crystal, symmetry, theory, result
orthorhombic Co₂LaGeC, Cmcm, r2SCAN, unit cell volume 298.2 Å³; number of atoms in the cell 20
tetragonal PbCa₃Se₄, P4/mmm, r2SCAN, unit cell volume (Z = 1) 217.7 Å³; volume per atom 27.21 Å³
Sc6Sb5Te, C2/m, r2SCAN+rVV10, unit cell volume 603.1 Å³; number of atoms in the cell 24; volume per atom 25.13 Å³
orthorhombic Ir₃Cd, Imm2, HSE06, unit cell volume (8 atoms) 119.9 Å³